DFT results

r²SCAN gives Ge4 Si1 Te1 Y6 (Pmmn) a unit cell volume of 583.2 Å³ and a number of formula units Z of 2. GGA-PBEsol predicts that A15 Nb3Sn (Pm-3n) has a conventional cell volume of 145.4 Å³, a number of formula units Z of 2 and a volume per atom of 18.18 Å³. SOGGA11 predicts that B2 Nb1 Re1 (Amm2) has a unit-cell volume (Z = 2) of 86.46 Å³ and a volume per atom of 10.81 Å³. r²SCAN+rVV10 gives Ho2 Te3 (Fddd) a unit-cell volume of 2723 Å³, a number of atoms in the cell of 80 and a volume per atom of 34.04 Å³. GGA-PBEsol gives ordered Hf₀.₅Ti₀.₅N (P2/m) a cell volume (12 atoms) of 124.9 Å³. PET-OMat-S (machine-learned potential) predicts that Co1 V2 (Fmmm) (remark: doubtful: it relaxed to a cell whose proportions differ from the given one's by over 8%) has a unit cell volume of 148.0 Å³, a number of atoms in the cell of 12 and a volume per atom of 12.33 Å³. PET-OMat-S (machine-learned potential) predicts that chalcopyrite CuAlS₂ has a unit cell volume of 299.3 Å³, a number of formula units Z of 4 and a volume per atom of 18.70 Å³. AM05 predicts that Cu1 Ni1 Si2 Zr1 (I-4m2) has a unit cell volume of 136.5 Å³ and a number of formula units Z of 2. GGA-PBEsol gives NaCl-type ScAs a cell volume (8 atoms) of 158.9 Å³. optB88-vdW gives downeyite (SeO₂) a cell volume of 358.6 Å³ and a number of formula units Z of 8. HSE06+D3 predicts that Ga4P4Se3S13 (P1) has a unit cell volume of 545.5 Å³ and a number of atoms in the cell of 24. PET-OMat-S (machine-learned potential) predicts that Ag1 Mg1 Zn2 (I-4m2) has a unit cell volume (8 atoms) of 134.0 Å³. PET-OMAD-S (machine-learned potential) gives As1 Be1 Cs4 P1 (R3m) a unit cell volume (hexagonal axes) of 836.7 Å³ and a number of formula units Z of 3. r²SCAN predicts that Nb1 O2 (I4₁/amd) has a unit cell volume (Z = 4) of 141.8 Å³ and a volume per atom of 11.82 Å³. GGA-PBEsol predicts that NaCl-type GaTe has a unit cell volume (8 atoms) of 195.3 Å³. GGA-PBEsol gives Ru1 W1 (P-6m2) a unit cell volume (2 atoms) of 29.07 Å³.